Q: What does DFT-r2SCAN give for tetragonal zinc antimonate in P4₂/mnm?
A: The calculated Kane energy EP of the lowest direct interband transition is 0.00 eV.

Task: estimate the r2SCAN+rVV10 result for pyrochlore Mn₂In₂O₇.
Answer: calculated Kane energy EP of the lowest direct interband transition 0.78 eV